Computed values

Ga2PtZr2 (C2/m) by r2SCAN -> electrons per atom (filled shells, Ga 4p) 2.4, band centre from the Fermi level (filled shells, Ga 4p) -2.82 eV
C17H14N2O4 (P-1) by r²SCAN+rVV10 -> electrons per atom (filled shells, C 2p) 2.7, band centre from the valence band top (filled shells, C 2p) -5.07 eV, electrons per atom (filled shells, H 1s) 0.6, band centre from the valence band top (filled shells, H 1s) -6.30 eV, electrons per atom (filled shells, O 2p) 4.7, band centre from the valence band top (filled shells, O 2p) -3.73 eV
HfTiRh2Bi2 (Pm) by r2SCAN -> electrons per atom (filled shells, Hf 5d) 2.9, band centre from the valence band top (filled shells, Hf 5d) -2.37 eV, electrons per atom (filled shells, Ti 3d) 2.8, band centre from the valence band top (filled shells, Ti 3d) -1.65 eV, electrons per atom (filled shells, Rh 4d) 8.4, band centre from the valence band top (filled shells, Rh 4d) -2.84 eV
CuRh3La2Si4 (P-4m2) by r2SCAN -> electrons per atom (filled shells, Cu 3d) 9.7, band centre from the Fermi level (filled shells, Cu 3d) -3.51 eV, electrons per atom (filled shells, Si 3p) 2.8, band centre from the Fermi level (filled shells, Si 3p) -3.32 eV
Rh2Nb4Ta5 (C2/m) by r2SCAN -> electrons per atom (filled shells, Ta 5d) 3.9, band centre from the Fermi level (filled shells, Ta 5d) -2.15 eV, electrons per atom (filled shells, Nb 4d) 4.2, band centre from the Fermi level (filled shells, Nb 4d) -2.12 eV, electrons per atom (filled shells, Rh 4d) 8.2, band centre from the Fermi level (filled shells, Rh 4d) -3.39 eV
PbPt2Ac (Pmma) by r2SCAN -> electrons per atom (filled shells, Pb 6s) 1.6, band centre from the Fermi level (filled shells, Pb 6s) -8.82 eV, electrons per atom (filled shells, Pb 6p) 2.5, band centre from the Fermi level (filled shells, Pb 6p) -2.78 eV
PdBiSbO6 (P312) by r2SCAN -> electrons per atom (filled shells, Sb 5s) 0.7, band centre from the valence band top (filled shells, Sb 5s) -8.02 eV, electrons per atom (filled shells, Sb 5p) 1.0, band centre from the valence band top (filled shells, Sb 5p) -4.99 eV, electrons per atom (filled shells, O 2p) 5.0, band centre from the valence band top (filled shells, O 2p) -3.09 eV
PuAg2LaO2Se2 (P4mm) by r2SCAN -> electrons per atom (filled shells, Pu 6d) 1.3, band centre from the valence band top (filled shells, Pu 6d) -4.44 eV, electrons per atom (filled shells, Pu 5f) 5.2, band centre from the valence band top (filled shells, Pu 5f) -0.75 eV, electrons per atom (filled shells, O 2p) 4.7, band centre from the valence band top (filled shells, O 2p) -4.24 eV